DFT (PBEsol) gives Zr3IrCo2 (P-3m1) (remark: not the ground state) a unit cell volume of 195.5 Å³, a number of formula units Z of 2 and a volume per atom of 16.29 Å³.
r2SCAN meta-GGA predicts that Nb₂TiVS₅O₃ (Cm) has a unit cell volume of 412.0 Å³ and a number of formula units Z of 2.
r2SCAN meta-GGA gives Hg₆(PF₆)Te₄F₃ (R3) a unit cell volume (hexagonal axes, Z = 3) of 1774 Å³.
r2SCAN meta-GGA predicts that Ac₂CdO₄ (Pbca) has a unit cell volume of 490.8 Å³ and a number of formula units Z of 4.